First-principles data

With r2SCAN, we obtain for hexagonal N11 Si9 in No. 175 a mean surface energy of the equilibrium shape of 1.36 J/m², a share of the equilibrium shape on its main form of face of 78 %, a flatness of the equilibrium shape of 1, an elongation of the equilibrium shape of 2.37, a sphericity of the equilibrium shape of 0.83 and a formation energy of a 5 nm particle of -0.963 eV per atom.

With r2SCAN, we obtain for monoclinic Hf5 O9 S1 in No. 14 (face: (5 1 1)) a mean surface energy of the equilibrium shape of 0.93 J/m², a share of the equilibrium shape on its main form of face of 53 %, a flatness of the equilibrium shape of 2.9, an elongation of the equilibrium shape of 1.12, a sphericity of the equilibrium shape of 0.74 and a formation energy of a 5 nm particle of -3.459 eV per atom.